Calculated properties

[r2SCAN+rVV10] W2AgO2F9 (P2/c, #13): hole eff. mass (a direction) = 28 m₀, effective mass of holes in the b direction = 30 m₀
[r²SCAN] YSrSi4N7 (P63mc, #186): mh* (ab plane) = 5.8 m₀, mh* along c = 0.82 m₀